DFT results

At the r²SCAN+rVV10 level, As2Fr2V (#72) shows an average electron effective mass of 0.22 m_e.
At the r²SCAN+rVV10 level, As4AtKO6 (#191) shows an electron effective mass for density of states calculations of 0.46 m_e, an effective density of states in the conduction band at 300 K of 7.8e+18 cm^-3, an energy separation to the next conduction band of 0.08 eV, an effective mass of holes of 0.85 m_e, a hole DOS mass m_dh of 2.1 m_e and a VB effective density of states at 300 K of 7.7e+19 cm^-3.
At the HSE06 level, cobalt dioxide (#12) shows a maximum absolute local magnetic moment on Co (atomic-sphere integration) of 0.90 μ_B and a maximum absolute local magnetic moment on O (atomic-sphere integration) of 0.10 μ_B.
At the r²SCAN+rVV10 level, S8Sb3Tl3Zr (#166) shows an electron effective mass for density of states calculations of 0.19 m_e, an effective density of states in the conduction band at 300 K of 2.1e+18 cm^-3, an energy separation to the next conduction band of 0.57 eV, an effective mass of holes of 0.44 m_e, a hole DOS mass m_dh of 0.96 m_e and a VB effective density of states at 300 K of 2.3e+19 cm^-3.
At the r²SCAN+U level, O3-sodium cobalt oxide (600 K) shows a frequency at 50% cumulative lattice thermal conductivity of 166 cm^-1 and a frequency at 90% cumulative lattice thermal conductivity of 353 cm^-1.
At the PBEsol level, a (10-11)-oriented surface of Ir2Pd3 (#166) (7.1 Å thick) shows a surface energy σ of 2.41 J/m2.
According to r2SCAN, Pt2Sr3 (#148) has a mean Bader effective charge Q_B of Sr of 1.23 e and a mean Bader effective charge Q_B of Pt of -1.83 e.
At the r²SCAN+rVV10 level, PuSe4Tl4 (#12) shows an electron effective mass for density of states calculations of 5.6 m_e, an effective density of states in the conduction band at 300 K of 3.3e+20 cm^-3, an energy separation to the next conduction band of the same spin of 0.04 eV, an energy separation to the opposite-spin conduction band minimum of 1.21 eV, an effective mass of holes of 0.92 m_e and a hole DOS mass m_dh of 0.68 m_e.
According to rev-vdW-DF2, the (101) surface of Pd3CuIn2 (P4/mmm) (9.2 Å film) has a vacuum work function of 4.40 eV.
According to PBEsol, MgIrGa (I4mm) (+1% biaxial strain in the (001) plane) has a lowest zone-center optical phonon frequency (negative if imaginary) of 162.2 cm^-1.
According to r2SCAN, Ca2FeGe3Pt4 (#115) has a N(E_F) of 0.58 per eV per atom.
According to r²SCAN+rVV10 with HSE06 band edges, interstitial Se in Li2SnSe3 (Cc) (in the growth that favours it most) has a defect formation energy ΔH_D,q (q = +2, E_F = E_V) of -0.06 eV, a defect formation energy ΔH_D,q (q = +1, E_F = E_V) of 0.49 eV, a defect formation energy ΔH_D,q (q = 0, E_F = E_V) of 1.27 eV, a defect formation energy ΔH_D,q (q = -1, E_F = E_V) of 3.55 eV and a defect formation energy ΔH_D,q (q = -2, E_F = E_V) of 5.54 eV.
According to SevenNet-l3i5 (machine-learned potential), CuFe3Pt4 (#123) has an elastic constant C44 of 65.97 GPa and a ν_VRH of 0.394.
At the r²SCAN+rVV10 level, MgSbSn (#11) shows an occupation n_5s per Sn atom of 1.5, a mean energy of the filled tin 5s states measured from the Fermi level of -7.23 eV, an occupation n_5p per Sn atom of 2.5, an occupation n_5s per Sb atom of 1.8, a mean energy of the filled antimony 5s states measured from the Fermi level of -9.29 eV and an occupation n_5p per Sb atom of 4.3.
At the r2SCAN level, Sc4Co2PdZn (R-3m) shows a bulk elastic modulus of 98 GPa.
At the PBEsol+SOC level, a (110)-oriented surface of CoK2Pd2S4 (#69) (5.3 Å thick) shows a vacuum work function of 3.35 eV.